Simulation summary

1. Ba2Sr2CaTi5O15 (space group #6): DFT (r2SCAN) volume of the unit cell 307.5 Å³, number of formula units Z 1
2. FeCoPtNi (space group P4mm): DFT-PBE volume of the unit cell 50.00 Å³, number of formula units Z 1
3. Y-Au-Ga compound Y3Au2Ga7 (space group #65): DFT (r2SCAN) volume of the unit cell (Z = 2) 475.7 Å³
4. Ag3PS3 (space group #161): PET-OMat-S (machine-learned potential) volume of the unit cell (hexagonal axes) 928.0 Å³, number of formula units Z 6, volume per atom 22.10 Å³
5. BiSb3Te4Br4 (space group Cm): HSE06+D3(BJ) volume of the unit cell (24 atoms) 776.8 Å³, volume per atom 32.36 Å³
6. In2GaP3 (space group P3m1): GFN1-xTB (tight binding) volume of the unit cell (6 atoms) 149.2 Å³
7. B2 VMn: DFT (r2SCAN) volume of the unit cell 23.55 Å³, number of formula units Z 1, volume per atom 11.77 Å³
8. cesium rubidium calcium antimonide CsRbCa2Sb2 (space group #99): DFT (r2SCAN) volume of the unit cell (6 atoms) 254.9 Å³, volume per atom 42.49 Å³
9. cadmium zinc chloride CdZnCl4 (space group #12): PET-OMAD-S+D3(BJ) (machine-learned potential) volume of the unit cell 258.8 Å³, number of formula units Z 2
10. scandium iron germanide Sc2Fe3Ge4 (space group #69): DFT (r2SCAN) volume of the unit cell 558.4 Å³, number of formula units Z 4
11. indium oxide (space group #164): DFT (r2SCAN) volume of the unit cell (5 atoms) 62.05 Å³, volume per atom 12.41 Å³
12. CsCl-type LuCd: DFT (r2SCAN) volume of the unit cell (Z = 1) 48.36 Å³
13. Hf6MnGa2 (space group P-62m): DFT (r2SCAN) volume of the unit cell (Z = 1) 175.3 Å³
14. NaMn2Al5O12 (space group Pbam): r2SCAN+U volume of the unit cell 392.4 Å³, number of formula units Z 2
15. calcium zinc oxide CaZnO2 (space group #187): rigid-ion Morse (force field) volume of the unit cell (Z = 1) 57.50 Å³
16. InAl3B2N6 (space group #156): DFT (LDA) volume of the unit cell 114.3 Å³, number of formula units Z 1